| formula | space group | method | net magnetic moment [μB per atom] |
|---|---|---|---|
| LiTlRe<sub>2</sub>O<sub>8</sub> | P-3 | r²SCAN+rVV10 | 0.0 |
| PtCu<sub>7</sub> | Fm-3m | r²SCAN+rVV10 | 0.0 |